crystal  space group  theory  result
Hf$_4$Nb$_3$Pt  Im$\bar{3}$m  DFT (r2SCAN)  magnetic moment 0.00 μB/formula unit
H$_6$LiNa$_2$Ni  Fm$\bar{3}$m  DFT (r2SCAN)  net magnetic moment per f.u. 0.91 μB
PtGaAlO5  Pnnm  DFT (r2SCAN)  total spin moment 0.00 μB/formula unit
CsF$_5$OW  P1  HSE06+D3  total magnetic moment 0.00 μB/formula unit